First-principles data

DFT-r2SCAN run on Ta₃P (space group #86) finished: plasma frequency ω_p = 2.22 eV, square root of the mean-square Fermi velocity = 2.45 ×10⁵ m/s, ρ_0 × λ = 26.5 ×10⁻¹⁶ Ω m², minimum plasma energy ħω_p = 2.17 eV, highest plasma frequency ω_p in any direction = 2.32 eV, figure of merit ρλ along the optimal transport axis = 26.0 ×10⁻¹⁶ Ω m²